Calculated properties

formula & space group & theory & remark & result \\
\hline
Fr2ZnPb & Cmcm & r²SCAN & - & unit cell volume (Z = 4) 757.9 Å³; volume per atom 47.37 Å³ \\
FeF3 & I4_1/amd & r²SCAN+U & - & unit cell volume (16 atoms) 221.3 Å³ \\
Ta3Nb4TiC4 & P3m1 & PBEsol & - & volume of the unit cell 163.1 Å³; number of formula units Z 1 \\
Ba2FeInO6 & Fm-3m & r²SCAN & not the ground state & unit cell volume (Z = 4) 525.6 Å³; volume per atom 13.14 Å³ \\
Ga3Te4 & Fd-3m & MACE-MPA-0 (machine-learned potential) & - & volume of the unit cell 1639 Å³; number of formula units Z 8 \\
TiGeO4 & I-4 & HSE06 & - & cell volume 256.0 Å³; number of atoms in the cell 12 \\
Ru4FeAl3 & P4/mmm & PBEsol & - & unit-cell volume 103.6 Å³; number of formula units Z 1 \\
K5Ag4TbCu4F32 & P4 & HSE06 & - & unit cell volume (Z = 1) 749.8 Å³ \\
NaScTiO4 & Pnma & r²SCAN & - & cell volume V (Z = 4) 308.0 Å³ \\
Al6PAs4Sb & R3 & PET-OMAD-S (machine-learned potential) & - & conventional cell volume (hexagonal axes, 36 atoms) 840.7 Å³ \\
Cs2Ge2Cl3Br3 & P4mm & PET-OMat-S (machine-learned potential) & - & volume of the conventional unit cell (10 atoms) 342.9 Å³ \\
Pt & P6_3/mmc & EAM (force field) & - & unit cell volume (4 atoms) 62.41 Å³ \\
Au3HfTe4 & P-43m & r²SCAN & - & unit cell volume (Z = 1) 242.5 Å³ \\
IrGaO4 & I4_1md & HSE06 & - & unit cell volume 244.4 Å³; number of atoms in the cell 24 \\
AgC4N3 & Ima2 & r²SCAN & - & cell volume V 510.7 Å³; number of formula units Z 4; volume per atom 15.96 Å³ \\
HfTe2 & Fd-3m & optB86b-vdW & - & unit cell volume 1464 Å³; number of atoms in the cell 48 \\
pyrite-type PtAs2 & - & AM05 & - & conventional cell volume (Z = 4) 214.2 Å³; volume per atom 17.85 Å³ \\
PbHg4F10 & I4/m & r²SCAN & - & unit cell volume (30 atoms) 442.5 Å³ \\
ZrGa2-type TiAl2 & - & EAM (force field) & - & volume of the conventional unit cell (Z = 4) 199.3 Å³ \\
CuCo2S4 & Fd-3m & PET-OMat-S (machine-learned potential) & - & unit cell volume 849.0 Å³; number of atoms in the cell 56 \\
NiPdAg2O4 & P2/m & optPBE-vdW & - & volume of the unit cell (8 atoms) 104.9 Å³ \\
TaW2N3 & P4/mmm & optB86b-vdW & - & unit-cell volume (Z = 1) 71.44 Å³; volume per atom 11.91 Å³ \\
TaTiC & P3m1 & PBEsol & - & unit cell volume (Z = 1) 39.40 Å³; volume per atom 13.13 Å³ \\
Nb3WO8 & Cmmm & PET-MAD-S 1.6 (machine-learned potential) & - & unit-cell volume (24 atoms) 278.3 Å³ \\
Y2WMoGe2C & Cm & r²SCAN & - & cell volume V (Z = 2) 253.6 Å³; volume per atom 18.11 Å³ \\
HfZrAl2 & Amm2 & LDA & - & volume of the conventional unit cell (8 atoms) 147.1 Å³ \\
MgGeO3 & P4mm & LDA & - & unit cell volume 55.43 Å³; number of formula units Z 1 \\
HfSiO4 & P4/nbm & optB86b-vdW & - & conventional cell volume 115.5 Å³; number of formula units Z 2; volume per atom 9.622 Å³ \\
InBNAs & R3m & PBEsol & - & unit-cell volume (hexagonal axes, Z = 3) 177.8 Å³ \\
Au8Pd4InBi3 & I4/mmm & PET-MAD-S 1.6 (machine-learned potential) & - & unit cell volume (Z = 2) 608.7 Å³; volume per atom 19.02 Å³ \\
Mg30SnSe32 & Amm2 & r²SCAN+rVV10 & - & conventional cell volume (Z = 2) 2608 Å³ \\
Cs3KSn4P4 & P6_3mc & r²SCAN & - & volume of the conventional unit cell 790.1 Å³; number of formula units Z 2 \\